Na<sub>3</sub>Se<sub>4</sub> [C2] | vdW-DF-cx | magnetic moment per atom 0.00 μ_B/atom